Calculated properties

compound, symmetry, method, result
Ag4Pb2HfSnSe8, C2, PBE, unit-cell volume 994.8 Å³; number of formula units Z 2
BiTi₈O₇, "Cmmm, No. 65", r2SCAN, unit-cell volume (Z = 2) 397.1 Å³